DFT results

Within HSE06 hybrid DFT, Te on As's site next to Te on As's site in CuAu-I ordered InGaAs2 (P-4m2) (an ordered alloy) is found to have a total spin moment for q = +2 of 0 μ_B.